First-principles data

- Nb2TaN [Cmmm]: DFT-HSE06 lowest Γ-point phonon frequency excluding acoustic modes (imaginary reported as negative) 106.5 1/cm
- Bi2TeS2 [R3m]: r²SCAN + SOC SOC-induced valence-band spin splitting 93 meV, valence-band spin-splitting coefficient α 1.6 eV Å, conduction-band spin splitting 220 meV, conduction-band spin-splitting coefficient α 3.3 eV Å
- Mn5Cr(PO4)6 [P1]: r²SCAN+U shifted to the HSE06 gap n(0) 1.96, ε_∞ 3.84, index of refraction at 589 nm 2.20, long-wavelength birefringence 0.079, birefringence at 589 nm 0.172, threshold energy for direct absorption of 1 per micrometer 2.21 eV
- TaKS4 [C2/c]: r²SCAN + SOC SOC-induced valence-band spin splitting 0.00 meV, valence-band spin-splitting coefficient α 0.00 eV Å, conduction-band spin splitting 0.00 meV, conduction-band spin-splitting coefficient α 0.00 eV Å